Y₃Mg₂Os [P4/mmm, No. 123] by r2SCAN => volume of the conventional unit cell (Z = 1) 152.1 Å³
PrCrF₆ [Fm-3m, No. 225] by r2SCAN+U => volume of the conventional unit cell 598.7 Å³, number of formula units Z 4